First-principles data

Within DFT-r2SCAN, La2RhN3 (Immm) (remark: metallic, and in good metals electrons carry most of the heat) is found to have an electron thermal conductivity ke at room temperature (WF law) of 41 W/mK, a Pugh's ratio B/G of 1.92, a longitudinal sound velocity of 5.97 km s⁻¹, a shear wave velocity of 3.31 km s⁻¹, a vm of 3.68 km s⁻¹, a Debye temperature of 440 K and a κL,min of 1.1 W/mK.
Within DFT-r2SCAN, Mn2IrGe (P4/mmm) is found to have a magnetic moment of 0.00 Bohr magnetons per atom.
Within r2SCAN+DMFT at 600 K with U = 6.5 eV, paramagnetic, MnFe4N5 (Imm2) (u: 6.5, double counting: following, bands: r2scan, kelvin: 600) is found to have a charge gap of the paramagnetic DMFT solution of 0.0 eV.
Within DFT-r2SCAN, RbTl2SbO4 (Cm) is found to have an energy above the convex hull of 73 meV atom⁻¹, an atomization energy per atom of 3.63 eV per atom, a volumetric mass density of 6.26 g cm⁻³ and a ΔHf (incl. SOC) of -1.233 eV per atom.
Within optB88-vdW, SrPdPt2O6 (Cmmm) is found to have an average DOS within approximately ±0.2 eV of the Fermi level of 0.166 states/eV per atom.
Within r2SCAN+U, ZnFeSiO4 (Cmcm) is found to have a bulk modulus of 158 GPa.
Ca2Ir3CuSn4 (P-4m2) was studied in DFT-r2SCAN, where its bulk resistivity times mean free path along the axis where the product is largest equals 28.2 ×10⁻¹⁶ Ω m².
Within DFT-HSE06, ordered In0.25Ga0.75P0.5Sb0.5 (Amm2) is found to have a lowest q = 0 optical phonon frequency ν_opt (minus sign if imaginary) of 50.38 cm⁻¹.